{"formula": "Pnma LaCrO3(001) on R-3c LaAlO3(10-14)", "xc": "r²SCAN+rVV10 with HSE06 band edges", "valence offset (film less substrate) [eV]": 0.86, "conduction offset (film less substrate) [eV]": 0.03}